First-principles data

Q: What does HSE06 give for a H interstitial in YSi$_{3}$N$_{5}$ (space group P2$_{1}$2$_{1}$2$_{1}$)?
A: The transition level (+/-) above E$_{v}$ is 3.19 eV and the transition level (+/-) below E$_{c}$ is 1.96 eV.

Q: What does DD-RSH-CAM give for a S-on-O antisite in Dy$_{2}$OS$_{2}$ (space group Pnma) (remark: 4f levels left out)?
A: The transition level (2+/0) above E$_{v}$ is 1.36 eV and the transition level (2+/0) below E$_{c}$ is 2.24 eV.